3R-WS2 in R3m was studied in PBEsol+D3(BJ)-ATM+SOC, where its unit cell volume (hexagonal axes, Z = 3) equals 149.1 Å³.
Within MS-PBEl, Au3Pd2In in P-6m2 is found to have a cell volume V (6 atoms) of 101.8 Å³ and a volume per atom of 16.97 Å³.
MgMnBi in F-43m was studied in PET-OMat-S (machine-learned potential), where its volume of the unit cell (Z = 4) equals 287.4 Å³.
Within r²SCAN+rVV10, Cs4GeI3Br3 in R3c is found to have a unit-cell volume (hexagonal axes, Z = 6) of 2983 Å³.
Hg3Zn2Te5 in I-4m2 was studied in BLYP, where its unit cell volume equals 742.8 Å³ and its number of atoms in the cell equals 20.
Within PET-OMat-S (machine-learned potential), ZrTiO4 in I41/a is found to have a cell volume V (24 atoms) of 264.1 Å³ and a volume per atom of 11.00 Å³.
InAl2Cu2Ni2 in Amm2 was studied in PET-OMat-S (machine-learned potential), where its volume of the conventional unit cell equals 376.8 Å³ and its number of atoms in the cell equals 28.
Within PBEsol, SnZn2Cs4Si in Amm2 is found to have a volume of the unit cell (16 atoms) of 620.9 Å³.
Within r²SCAN+D3(BJ), 1T-SnSe2 in P-3m1 is found to have a volume of the unit cell of 78.90 Å³, a number of atoms in the cell of 3 and a volume per atom of 26.30 Å³.
Within PBE, Co10LaHo in Imm2 is found to have a unit-cell volume of 338.2 Å³ and a number of formula units Z of 2.
Within HSE06, ScAuAg in I4mm is found to have a volume of the conventional unit cell (6 atoms) of 111.3 Å³ and a volume per atom of 18.54 Å³.
Tb3Fe5O12 in Ia-3d was studied in PBEsol, at 300 K with vibrations, on the crystal relaxed again in that, where its volume of the unit cell (160 atoms) equals 1867 Å³ and its volume per atom equals 11.67 Å³.
Within r2SCAN, Bi2Rh3La2 in I2_13 is found to have a volume of the unit cell of 691.3 Å³ and a number of formula units Z of 4.
NbWSi4 in Cmmm was studied in PET-OMat-S (machine-learned potential), where its conventional cell volume equals 170.6 Å³ and its number of atoms in the cell equals 12.
Within MACE-MPA-0 (machine-learned potential), Ga2La3Gd3O10 in Fmm2 is found to have a unit cell volume of 1116 Å³ and a number of atoms in the cell of 72.
Within r²SCAN+rVV10, NaIBr2 in R-3m is found to have a conventional cell volume (hexagonal axes, Z = 3) of 425.0 Å³.
PbTlI3 in Cmcm was studied in r2SCAN, where its unit cell volume equals 844.6 Å³, its number of atoms in the cell equals 20 and its volume per atom equals 42.23 Å³.
ZnCdO2 in P3m1 was studied in AM05, where its volume of the unit cell equals 56.15 Å³ and its number of formula units Z equals 1.
Ni2Pd3CoSi3 in I-4m2 was studied in PBEsol, where its unit cell volume (18 atoms) equals 252.2 Å³.
AlV2 in Cmcm was studied in HISS, where its volume of the unit cell (12 atoms) equals 162.4 Å³.
Within r2SCAN, SnIn2Ti in P2/m is found to have a conventional cell volume (Z = 4) of 361.0 Å³.
Within r2SCAN, Ni7Pt2B8 in C2/m is found to have a unit-cell volume of 595.7 Å³, a number of formula units Z of 4 and a volume per atom of 8.760 Å³.
C6N16 in P63/m was studied in HSE06, where its conventional cell volume (Z = 2) equals 654.7 Å³ and its volume per atom equals 14.88 Å³.
Ga2AlInTeSe3 in Cm was studied in r²SCAN+D3(BJ), where its cell volume equals 440.9 Å³, its number of formula units Z equals 2 and its volume per atom equals 27.55 Å³.
Mg5SSe3Te in Imm2 was studied in r²SCAN+rVV10, where its conventional cell volume (20 atoms) equals 532.2 Å³.
Within PBEsol, Bi2PbSnO4Cl2 in Amm2 is found to have a unit cell volume (20 atoms) of 372.4 Å³.
Within MACE-MPA-0 (machine-learned potential), Zr2HfC2 in P3m1 is found to have a volume of the conventional unit cell (Z = 2) of 156.3 Å³.
ordered In1.5Al0.5O3 in Cm was studied in PBEsol, where its unit cell volume (20 atoms) equals 242.8 Å³ and its volume per atom equals 12.14 Å³.
Sc3Cu2Zn in P4/mmm was studied in r²SCAN+SOC, where its volume of the unit cell equals 104.7 Å³ and its number of formula units Z equals 1.
Within PET-OMat-S (machine-learned potential), Mg2CuAu4 in I4/mmm is found to have a conventional cell volume of 255.4 Å³ and a number of formula units Z of 2.
Within r²SCAN+rVV10, GaKSe2 in C2/c is found to have a unit cell volume of 1789 Å³, a number of formula units Z of 16 and a volume per atom of 27.96 Å³.
cubic perovskite NbBaO3 in Pm-3m was studied in vdW-DF-cx, where its unit cell volume equals 68.55 Å³ and its number of atoms in the cell equals 5.